First-principles data

[HSE06] ordered Hg₀.₂Cd₀.₈O in #12: computed minimum direct band gap = 0.62 eV, computed band-gap energy (incl. SOC) = 0.25 eV, computed E_g^dir (with SOC) = 0.59 eV